First-principles data

Calculations on intermetallic ZrCuSn (space group Pnma) with r²SCAN yield an unsigned quadrupole coupling constant (QCC) of Cu of 7.15 MHz, a highest ν_NQR(Cu) of 3.90 MHz, a V_zz(Sn) of 8.17 ×10²¹ V/m² and an electric field gradient asymmetry η at the tin nucleus of 0.10.
Calculations on the lithium aluminum chromium telluride LiAlCr4Te8 (space group F-43m) with r²SCAN+rVV10 yield an effective density of states in the valence band at 300 K of 4.5e+19 cm^-3, a separation of the two highest valence bands in the VBM spin channel of 0.00 eV and an E_VBM − E_VBM(opposite spin) of 0.10 eV.
Calculations on a cobalt substitutional on vanadium (Co_V) in manganese vanadium oxide MnV2O4 (space group I41/amd) (1 in 8) with r²SCAN (remark: not the ground state; doubtful: the reference from which the result counts may be unsound) yield a substitutional energy of 2.70 eV.
Calculations on CsYP2Se4S3 (space group C2) with r²SCAN+rVV10 yield a computed energy gap of 1.86 eV.